DFT results

| formula | symmetry | case | method | remark | result |
|---|---|---|---|---|---|
| ordered Hf₂.₅Zr₀.₅S₄ | Pm, No. 6 | - | r2SCAN | - | shear modulus 69 GPa; Young's modulus (Y) 170 GPa |
| Ti2VO4 | Fdd2 | - | r²SCAN+U and HSE06 | signs depend on the cell's orientation | piezoelectric coefficient d15 1.0 pC/N; piezoelectric coefficient d24 0.6 pC/N; piezoelectric coefficient d31 0.2 pC/N; piezoelectric coefficient d32 0.1 pC/N; piezoelectric coefficient d33 1.1 pC/N |
| ordered PtS₀.₂Se₁.₈ | P3m1, No. 156 | - | rVV10 | - | near-Fermi-level density of states (DOS, window half-width ≈ 0.4 eV) 0.280 states/eV per atom |
| CuInZrTe3 | P21/m | - | r²SCAN shifted to the HSE06 gap + spin-orbit coupling | - | calculated absorption threshold measured from the band-gap energy 0.24 eV; threshold energy for direct absorption of 10 per micrometer 0.80 eV; direct optical absorption coefficient α at λ = 589 nm 41 per μm; photovoltaic efficiency limit of a 0.5 μm film from direct optical transitions 0.8 % |
| TiPtGa | P63/mmc | (10-10) surface, ending in PtGa over 2 Ti | r2SCAN | - | magnetization integrated within the sphere around each topmost Ti atom 0.45 μ_B |
| Fe₆GaSi | P4/mmm, No. 123 | - | r2SCAN | - | L* 84; CIE 1976 a* coordinate -1; b* (CIELAB color) 9; chroma C* 9 |
| GaAsP (P content 93.75%)/In₀.₁₈₇₅Al₀.₁₂₅Ga₀.₆₈₇₅P heterojunction grown on GaAs₀.₁₂₅P₀.₈₇₅(110) | - | - | HSE06 + spin-orbit coupling | - | ΔEc (In₀.₁₈₇₅Al₀.₁₂₅Ga₀.₆₈₇₅P relative to GaAs₀.₀₆₂₅P₀.₉₃₇₅) -0.165 eV; ΔEv (GaAs₀.₀₆₂₅P₀.₉₃₇₅ relative to In₀.₁₈₇₅Al₀.₁₂₅Ga₀.₆₈₇₅P) 0.018 eV; calculated bandgap of GaAs₀.₀₆₂₅P₀.₉₃₇₅ 2.176 eV; calculated bandgap of In₀.₁₈₇₅Al₀.₁₂₅Ga₀.₆₈₇₅P 2.028 eV |
| 2H-AgFeO₂ | - | temperature: 600 K | r²SCAN+U | - | lattice thermal conductivity along the a axis 7.8 W/(m K); κL along b 7.8 W/(m K); κL along c 11 W/(m K) |